We ran r2SCAN+rVV10 on TlBaBr₃ (space group Pnma, no. 62) and found that its unit cell volume (Z = 4) is 712.6 Å³.
When TaNb6VC4 (space group P3m1) is calculated with DFT-HSE06, the cell volume is 161.7 Å³ and the number of atoms in the cell is 12.
When tetracobalt nitride (space group Pm3̄m, no. 221) is calculated with r2SCAN+rVV10, the volume of the conventional unit cell is 50.38 Å³ and the number of atoms in the cell is 5.
When In₈P₄As₃Sb (space group P3m1, no. 156) is calculated with r2SCAN+rVV10, the volume of the unit cell is 440.8 Å³ and the number of formula units Z is 1.
We ran HISS on Nb8Cd (space group I4/mmm) and found that its unit cell volume (18 atoms) is 327.0 Å³.
When cubic KTO is calculated with PET-MAD-S 1.6 (machine-learned potential), the volume of the unit cell is 63.72 Å³ and the number of atoms in the cell is 5.
When IrPt₂ (space group Immm, no. 71) is calculated with DFT-PBE, the unit-cell volume (6 atoms) is 91.42 Å³.
When Hf₃S₃SeTe₂ (space group P31m, no. 157) is calculated with vdW-DF3-opt2, the volume of the conventional unit cell (Z = 1) is 226.6 Å³ and the volume per atom is 25.18 Å³.